Ba₂LuAsO₆ (No. 225)
functional: TASK
remark: doubtful
direction-averaged hole mass mh (harmonic mean): 1.322 mₑ

PbHgS₂ (No. 122)
functional: SCAN
remark: doubtful
direction-averaged hole mass mh (harmonic mean): 3.468 mₑ

CsLiZrF₆ (No. 149), -1.5% biaxial strain in the (0001) plane
functional: GGA-PBEsol
direction-averaged hole mass mh (harmonic mean): 2.226 mₑ
strain energy Es: 1.317 meV/atom
average in-plane normal stress (+ tensile, − compressive): -0.758 GPa

C₂₈H₁₂F₄N₄O₂S₂ (No. 2)
functional: LDA
remark: doubtful: the gap is so narrow that the bands may be inverted
direction-averaged hole mass mh (harmonic mean): 1.936 mₑ

Sn3Ge4SeTe6 (C2/m)
functional: r²SCAN
remark: doubtful: the gap is so narrow that the bands may be inverted
direction-averaged hole mass mh (harmonic mean): 0.039 mₑ

CCl₃F₃Si (No. 12), at 1 GPa
functional: r2SCAN+D3(BJ)
remark: doubtful
direction-averaged hole mass mh (harmonic mean): 2.286 mₑ

Cs₂Na₂HfS₄ (No. 21)
functional: LDA
direction-averaged hole mass mh (harmonic mean): 1.855 mₑ

rhombohedral BiFeO3 (R3c), +5.4% shear strain between [0001] and [11-20]
functional: HSE06
remark: doubtful: two programs disagree under PBEsol
direction-averaged hole mass mh (harmonic mean): 1.598 mₑ

LiYS₂ (No. 122)
functional: GGA-PBEsol
remark: doubtful
direction-averaged hole mass mh (harmonic mean): 2.094 mₑ

Rb₂HgSe₂ (No. 139)
functional: GGA-PBEsol
direction-averaged hole mass mh (harmonic mean): 1.009 mₑ
VRH shear modulus G: 3.83 GPa
modulus of elasticity (Hill average): 10.49 GPa
elastic constant C11: 22.39 GPa
elastic constant C12: 12.43 GPa

CdHfN₂ (No. 122)
functional: GGA-PBEsol
remark: doubtful
direction-averaged hole mass mh (harmonic mean): 1.292 mₑ

Na2PbI4 (Imma), Imma order with 62% unlike pairs
functional: GGA-PBEsol
direction-averaged hole mass mh (harmonic mean): 0.148 mₑ
energy difference ΔE with respect to the Cmmm ordered configuration: 51.35 meV/atom

Rb₄GaI₅ (No. 79)
functional: GGA-PBEsol
direction-averaged hole mass mh (harmonic mean): 1.724 mₑ
VRH shear modulus G: 5.32 GPa
modulus of elasticity (Hill average): 13.80 GPa
elastic constant C11: 25.90 GPa
elastic constant C12: 6.61 GPa

C10H8N2 (P21/c), at 4.5 GPa
functional: BEEF-vdW
remark: doubtful
direction-averaged hole mass mh (harmonic mean): 2.828 mₑ

MgBeGe₂P₄ (No. 82)
functional: r²SCAN
direction-averaged hole mass mh (harmonic mean): 0.319 mₑ

KLi₃Ta₄O₁₂ (No. 204)
functional: GGA-PBEsol
remark: doubtful
direction-averaged hole mass mh (harmonic mean): 2.230 mₑ